Simulation summary

When Ta5Re (P4/mmm) is calculated with HSE06 hybrid DFT, the lowest zone-center optical phonon frequency (negative if imaginary) is 80.42 1/cm.